Task: estimate the PBEsol result for ordered ZnS0.5Se0.5 in P63mc, no. 186.
Answer: unit-cell volume 166.1 Å³ and number of atoms in the cell 8